Task: estimate the r2SCAN+U result for CaCo2F6 [P-31m].
Answer: site moments (Co) 2.65 μB and site moments (F) 0.06 μB

Task: estimate the r2SCAN result for Zn8Zr3Sc [#156].
Answer: site moments (Sc) 0.54 μB

Q: What does r2SCAN give for Pt4Cu3YO12 [#204]?
A: The site moments (Cu) is 0.54 μB, the site moments (Pt) is -0.04 μB and the site moments (O) is 0.06 μB.

Q: What does r2SCAN give for NiZrMg2 [#99]?
A: The site moments (Zr) is 0.16 μB and the site moments (Ni) is 0.11 μB.

Q: What does r2SCAN+U give for Ac2NpO5 [C2/c]?
A: The site moments (Np) is 2.58 μB.